DFT results

Sc₂HfZrSb₂ in P4̄m2 by DFT (r2SCAN) -> magnetic moment 0.00 μB per formula unit
Be₂ClF₇ in Cc by r²SCAN+rVV10 -> net moment m per formula unit 0.00 μB
YBiHf₂O₇ in Cc by DFT (r2SCAN) -> net magnetic moment 0.00 μB per formula unit
tetradymite (Bi₂Te₂S) in R3̄m by vdW-DF-cx -> total spin moment 0.00 μB/formula unit
EuIr₂Ge₂ in I4/mmm by DFT (r2SCAN) -> magnetic moment 6.95 μB per formula unit
Zn₂In₃MnS₈ in R3̄m by DFT (r2SCAN) (remark: another spin order may be lower) -> magnetic moment 4.00 μB/formula unit
InCr₂BS₆ in R3̄ by r²SCAN+rVV10 -> total magnetic moment 0.00 μB/formula unit
CuAlHf₂N₄ in P3m1 by DFT (r2SCAN) -> magnetic moment 0.00 μB per formula unit
KCu₂P in P4/nmm by HSEsol -> net magnetic moment 0.00 μB/formula unit
Zr₂Co₆C in Fm3̄m by DFT (r2SCAN) -> total magnetic moment 2.0 μB per formula unit
CsYbCoS3 in Cmcm by r²SCAN+rVV10 -> magnetic moment per formula unit 0.00 μB
Nb2Al2GeSi in Pmma by DFT (r2SCAN) -> total moment μ_tot 0.00 μB per formula unit
Ag₃Ru(NH₃)₆(CN)₆·2H₂O in P1̄ by r²SCAN+rVV10 -> magnetic moment per formula unit 1.00 μB
Rb₃LaU₂S₆ in C2/m by r²SCAN+rVV10 -> magnetic moment 6.0 μB/formula unit
Rb₃CuO₂ in P2₁/c by DFT (r2SCAN) -> total spin moment 0.00 μB per formula unit
LiCoTaSe4 in R3m by DFT (PBEsol) -> magnetic moment per formula unit 0.00 μB
La₂ReN₃ in Immm by DFT (r2SCAN) -> total magnetic moment per formula unit 0.00 μB
Pb2TeI2 in R-3m by r²SCAN+rVV10 -> total spin moment 0.00 μB per formula unit
Sr₃Ir₂NiO₉ in P6₃/mmc by DFT (r2SCAN) -> net moment per formula unit 0.00 μB
ThInPo in I4/mmm by DFT (PBEsol) -> net moment 0.00 μB/formula unit
GaVO₄ in I4₁md by r²SCAN+rVV10 -> magnetic moment 0.00 μB per formula unit
K₃BiNi₂O₆ in C2/m by r²SCAN+U -> net magnetic moment 0.00 μB/formula unit
LaRe₂Si₂ in I4/mmm by DFT (r2SCAN) -> total spin moment per formula unit 0.00 μB
K₃LiCa₄(BO₃)₄ in R3 by DFT (r2SCAN) -> total spin moment per formula unit 0.00 μB